DFT results

| compound | symmetry | system | functional | remark | result |
|---|---|---|---|---|---|
| LiZnFeO3 | #5 | - | HSE06 | doubtful: it includes the strain energy of another functional's geometry | heat of formation -1.75 eV/atom |
| Li2ThSnCl8 | P-1 | - | r2SCAN+rVV10 | - | Vzz(Li) 0.088 ×10²¹ V/m²; quadrupole asymmetry parameter for lithium 0.33; size of the Li NMR quadrupolar coupling CQ 0.085 MHz; highest Li NQR frequency 0.043 MHz; Vzz(Th) 25.5 ×10²¹ V/m²; quadrupole asymmetry parameter for thorium 0.16 |
| ScCoSn | #62 | - | r²SCAN | - | logarithmic derivative of the magnetic moment with respect to volume 1.87; K 86.6 GPa |
| CdAmTiSbO7 | Imma | - | r²SCAN | - | convex hull distance ΔE_hull 0.0 meV atom⁻¹; cohesive energy 5.26 eV/atom; crystallographic density Dx 7.75 g/cm3; SOC-corrected formation energy -2.491 eV/atom |
| a-Te50As31Se19 | - | - | r2SCAN+rVV10 | a learned potential made the glass | mass density ρm 5.21 g/cm3 |
| Mg2MnVO6 | #1 | - | HSE06 | - | calculated smallest direct gap 1.94 eV |
| LaCo2Sb2 | #69 | - | HSE06 | doubtful: it relaxed to a cell whose proportions differ from the given one's by over 8% | mean atomic volume 22.6 Å³/atom |
| Sr2GeN2 | #135 | - | r²SCAN | - | vibrational contribution to the free energy at 50 K 46 meV atom⁻¹; vibrational contribution to the free energy at 100 K 44 meV atom⁻¹; vibrational contribution to the free energy at 200 K 29 meV atom⁻¹; vibrational contribution to the free energy at 298 K 5 meV atom⁻¹; vibrational contribution to the free energy at 600 K -108 meV atom⁻¹; vibrational contribution to the free energy at 1000 K -316 meV atom⁻¹ |
| ordered Ge0.8Si0.2 | #160 | - | r²SCAN | - | length of lattice vector a 3.975 angstrom; cell length c 48.67 angstrom; crystallographic density Dx 4.766 g/cm3; average distance from each atom to its closest neighbor 2.421 angstrom |
| La2AgAuCd | #65 | - | r²SCAN | - | shear modulus G 18 GPa; Young's modulus of elasticity 50 GPa |
| film of Ta(110) [Im-3m] on SrF2(111) [Fm-3m], fit 3 | - | - | r2SCAN+rVV10 | this method failed a lab check: work of separation | work of separation (WoS) 0.695 J/m^2 |
| AgIn2AsS2 | I-4m2 | Sn on In's site, in the growth that favours it most | r2SCAN+rVV10 with HSE06 band edges | - | defect formation energy ΔHD,q (q = +1, EF = EV) -0.33 eV; defect formation energy ΔHD,q (q = 0, EF = EV) 0.46 eV; defect formation energy ΔHD,q (q = -1, EF = EV) 1.75 eV |
| C14H16Cl2N2O6 | #2 | +2.4% (100) biaxial strain | HSE06+D3(BJ) | doubtful | directionally averaged hole effective mass (harmonic mean) 3.568 m0 |
| YRhGa | #62 | - | r²SCAN | - | real part ε1 of the complex permittivity for 633 nm light 3.2; imaginary part of the dielectric function at 633 nm 18 |
| ZnRhF5 | #15 | substitutional chlorine on the fluorine site, Wyckoff position 4e (0, 0.12, 0.25), at the chemical potential limit most favorable to the defect | r2SCAN with HSE06 band edges | - | defect formation energy ΔHD,q (q = 0, EF = EV) 0.58 eV |
| AgMnS2 | C2/m | - | r2SCAN + spin-orbit coupling | - | MCA energy 0.16 meV per magnetic atom |